Simulation summary

When Mn4Rh2As3 [Amm2] is calculated with r2SCAN meta-GGA, the V_zz(Rh) is -1.85 ×10²¹ V/m² and the electric field gradient asymmetry η at the rhodium nucleus is 0.86.
When CoAl4 [Cmmm] is calculated with r2SCAN meta-GGA, the V_zz(Co) is -4.69 ×10²¹ V/m², the electric field gradient asymmetry η at the cobalt nucleus is 0.88, the Co quadrupolar coupling constant C_Q (absolute value) is 47.6 MHz and the highest NQR transition frequency for Co is 9.36 MHz.
When ScPd2Ga2Sn [P-3m1] is calculated with r2SCAN meta-GGA, the V_zz(Sc) is 0.19 ×10²¹ V/m², the electric field gradient asymmetry η at the scandium nucleus is 0.00, the Sc quadrupolar coupling constant C_Q (absolute value) is 0.992 MHz, the highest NQR transition frequency for Sc is 0.213 MHz, the V_zz(Pd) is 5.52 ×10²¹ V/m² and the electric field gradient asymmetry η at the palladium nucleus is 0.00.
We ran r2SCAN+rVV10 on Na3Tl2InI6 [C2/m] and found that its V_zz(Tl) is -3.13 ×10²¹ V/m², its electric field gradient asymmetry η at the thallium nucleus is 0.01, its V_zz(In) is -1.15 ×10²¹ V/m², its electric field gradient asymmetry η at the indium nucleus is 0.00, its In quadrupolar coupling constant C_Q (absolute value) is 21.4 MHz and its highest NQR transition frequency for In is 3.57 MHz.